Simulation summary

Ag₂ZnSiS₄ (Fmm2) | DFT-HSE06 | unit cell volume (32 atoms): 672.4 Å³ | volume per atom: 21.01 Å³
InGaAlN3 (P3m1) | rSCAN | unit cell volume (12 atoms): 148.6 Å³ | volume per atom: 12.39 Å³
hcp Li (P63/mmc) | DFT-r2SCAN | unit-cell volume: 41.98 Å³ | number of atoms in the cell: 2
ordered Ba₀.₅Ca₀.₅ (Fd-3m) | PET-OMat-S (machine-learned potential) | volume of the conventional unit cell: 816.6 Å³ | number of atoms in the cell: 16 | volume per atom: 51.04 Å³
Zn₆CdHgSe₈ (P-42m) | DFT-r2SCAN | unit-cell volume (16 atoms): 387.7 Å³ | volume per atom: 24.23 Å³
monoclinic YLiO₂ | DFT-r2SCAN | unit cell volume: 207.4 Å³ | number of atoms in the cell: 16
CuFe₃Hf₂ (P6₃/mmc) | DFT-r2SCAN | cell volume V (12 atoms): 172.4 Å³
WSn₃Pb₃O₁₂ (R3) | CHGNet 0.3.0 (machine-learned potential) | conventional cell volume (hexagonal axes): 820.6 Å³ | number of formula units Z: 3 | volume per atom: 14.40 Å³
In₄Al₂SbPAs₄ (Cm) | DFT-HSE06 | unit cell volume: 647.8 Å³ | number of formula units Z: 2
PbZrO3 (I4/m) | PET-OMAD-S (machine-learned potential) | volume of the unit cell (40 atoms): 685.3 Å³
2H-AlCuO₂ | WC | cell volume: 79.89 Å³ | number of formula units Z: 2
α-W₂C (P-3m1) | DFT-r2SCAN | unit cell volume (3 atoms): 37.47 Å³
AlHf (P-6m2) | DFT-PBE | unit cell volume: 39.31 Å³ | number of formula units Z: 1
ideal β-cristobalite GeO₂ | DFT-PBEsol | unit cell volume: 500.1 Å³ | number of formula units Z: 8
C₃₂H₂₆CrN₆S₈ (P-1) | r2SCAN+rVV10 | cell volume: 866.5 Å³ | number of atoms in the cell: 73 | volume per atom: 11.87 Å³
SnIn₂SrO₆ (R3) | DFT-HSE06 | volume of the unit cell (hexagonal axes): 396.3 Å³ | number of formula units Z: 3
orthorhombic CuS (Cmcm) | DFT-PBE | unit cell volume (24 atoms): 411.3 Å³
BiLaK₂Se₄ (P2/m) | SevenNet-0 (machine-learned potential) | volume of the conventional unit cell: 258.1 Å³ | number of formula units Z: 1 | volume per atom: 32.27 Å³
SnCu₃ (P6₃/mmc) | DFT-PBEsol | volume of the conventional unit cell (Z = 2): 110.9 Å³
Cu₉Mg₂Ca (P6₃/mmc) | DFT-r2SCAN | volume of the conventional unit cell: 344.2 Å³ | number of atoms in the cell: 24 | volume per atom: 14.34 Å³
Rb₂TeBr₃ClI₂ (Cm) | DFT-HSE06 | volume of the conventional unit cell: 721.4 Å³ | number of atoms in the cell: 18
Ta6Nb5 (C2/m) | DFT-r2SCAN | unit-cell volume: 396.9 Å³ | number of formula units Z: 2
Sm2MgCu2 (P4/mbm) | DFT-r2SCAN | volume of the conventional unit cell: 224.1 Å³ | number of atoms in the cell: 10
Au₂CaSrGe₂ (P-3m1) | DFT-r2SCAN | unit cell volume: 142.6 Å³ | number of formula units Z: 1 | volume per atom: 23.76 Å³
ZrO2 (P42/nmc) | PET-OMAD-S (machine-learned potential) | conventional cell volume (Z = 2): 66.50 Å³
wurtzite ZnS | PBE+D3 | unit cell volume (4 atoms): 77.76 Å³
PNH₃I₃ (P1) | optB86b-vdW | conventional cell volume (Z = 1): 190.6 Å³
Ga₃Sc₄Ge (Pmm2) | DFT-r2SCAN | unit cell volume: 157.8 Å³ | number of atoms in the cell: 8
Zn₃O₂ (P-4m2) | DFT-r2SCAN | cell volume V: 371.7 Å³ | number of atoms in the cell: 30 | volume per atom: 12.39 Å³
Rh₃Pt₄PbO₈ (R-3m) | DFT-r2SCAN | cell volume (hexagonal axes, Z = 3): 613.4 Å³
NbP₂ (C2/m) | DFT-PBEsol | unit cell volume (12 atoms): 187.4 Å³
ZnMgO₂ (P3m1) | PET-OMAD-S (machine-learned potential) | unit-cell volume: 47.44 Å³ | number of formula units Z: 1 | volume per atom: 11.86 Å³